## γ′-tetracobalt nitride
DFT (PBE) results
total magnetic moment: 6.33 μB/formula unit

## Sc2InC (space group P63/mmc)
DFT (PBEsol) results
total magnetic moment: 0.00 μB/formula unit

## CaNbO2F3 (space group Cc)
r2SCAN meta-GGA results
total magnetic moment: 0.00 μB/formula unit

## monoclinic Hf1 O35 Ta15 (space group Pm)
r2SCAN meta-GGA results
total magnetic moment: 0.00 μB/formula unit

## orthorhombic S2 Sb2 Se1 (space group Pnma)
r2SCAN+rVV10 results
total magnetic moment: 0.00 μB/formula unit

## orthorhombic Ba3 Pd2 Te1 (space group Cmmm)
r2SCAN+rVV10 results
total magnetic moment: 0.00 μB/formula unit

## hexagonal Ba1 O11 Ta4 (space group P6₃22)
r2SCAN meta-GGA results
total magnetic moment: 0.00 μB/formula unit

## Ba16PbPt7O24 (space group Amm2)
r2SCAN meta-GGA results
total magnetic moment: 0.00 μB/formula unit

## monoclinic Ge2 Mn1 Ni1 Sr1 (space group C2)
DFT (PBEsol) results
remark: another spin order may be lower
total magnetic moment: 1.50 μB/formula unit

## monoclinic Cd1 Np1 O6 Pb2 (space group P2₁/c)
r2SCAN+U results
total magnetic moment: 0.00 μB/formula unit

## LiGe(CN2)N (space group P3m1)
r2SCAN meta-GGA results
total magnetic moment: 0.00 μB/formula unit

## rhombohedral In1 O3 Sc1 (space group R3̄)
HSE06 hybrid DFT results
total magnetic moment: 0.00 μB/formula unit

## orthorhombic Nb1 Rh1 Ta4 (space group Cmmm)
r2SCAN meta-GGA results
total magnetic moment: 0.00 μB/formula unit

## orthorhombic O8 Ti1 V2 Zr1 (space group C222)
DFT-LDA results
remark: another spin order may be lower
total magnetic moment: 1.92 μB/formula unit

## tetragonal Li3 Na1 O4 Si1 (space group I4/m)
r2SCAN meta-GGA results
total magnetic moment: 0.00 μB/formula unit

## monoclinic Cl1 F6 U2 (space group C2/m)
r2SCAN+U results
total magnetic moment: 5.00 μB/formula unit

## Bi14RuO24 (space group I-4)
r2SCAN meta-GGA results
remark: the magnetic order is undecided
total magnetic moment: 2.00 μB/formula unit

## orthorhombic Co1 Mo1 Ta1 Ti1 (space group Imm2)
DFT (PBEsol) results
total magnetic moment: 0.34 μB/formula unit

## hexagonal Cs₂S (caesium sulfide) (space group P6₃/mmc)
r2SCAN+rVV10 results
total magnetic moment: 0.00 μB/formula unit

## orthorhombic K1 Mn1 O2 (space group Pmmn)
r2SCAN+U results
total magnetic moment: 0.00 μB/formula unit

## Cs3AuSn2O3 (space group P-3m1)
vdW-DF3-opt2 results
total magnetic moment: 0.00 μB/formula unit

## Cs3LaBr6 (space group R-3c)
r2SCAN meta-GGA results
total magnetic moment: 0.00 μB/formula unit

## Ca8Y4Cu3O6N6 (space group Immm)
r2SCAN meta-GGA results
total magnetic moment: 0.00 μB/formula unit

## monoclinic Cs1 F11 Sb2 (space group P2₁/c)
r2SCAN+rVV10 results
total magnetic moment: 0.00 μB/formula unit

## YZnON (space group P3m1)
r2SCAN meta-GGA results
total magnetic moment: 0.00 μB/formula unit

## rhombohedral Ge3 O16 Ti3 Zn4 (space group R32)
HSE06 hybrid DFT results
total magnetic moment: 0.00 μB/formula unit

## orthorhombic Cd1 Cu2 Se2 Sn1 Te2 (space group Fmm2)
r2SCAN+rVV10 results
total magnetic moment: 0.00 μB/formula unit

## rhombohedral Cu3 Fe1 Mg2 (space group R3̄m)
r2SCAN meta-GGA results
remark: not the ground state
total magnetic moment: 2.62 μB/formula unit

## monoclinic As2 O13 Zr4 (space group C2)
r2SCAN meta-GGA results
total magnetic moment: 0.00 μB/formula unit

## triclinic Ag3 Au1 Te2 (space group P1̄)
r2SCAN+rVV10 results
total magnetic moment: 0.00 μB/formula unit

## monoclinic H1 Lu2 O6 Ta1 (space group Pc)
HSE06 hybrid DFT results
total magnetic moment: 0.00 μB/formula unit

## CaBeO2 (space group P3121)
r2SCAN meta-GGA results
total magnetic moment: 0.00 μB/formula unit